1. Mn(PF6)2 (space group P-1, no. 2): hybrid DFT (HSE06) maximum absolute site-projected moment within Mn spheres 4.32 μ_B
2. RaCo2N2 (space group I4/mcm, no. 140): hybrid DFT (HSE06) maximum absolute site-projected moment within Co spheres 1.85 μ_B
3. Li2MnSnCl6 (space group R3): hybrid DFT (HSE06) maximum absolute site-projected moment within Mn spheres 4.51 μ_B
4. LaNiZr2N4 (space group Cmcm, no. 63): hybrid DFT (HSE06) maximum absolute site-projected moment within Ni spheres 0.92 μ_B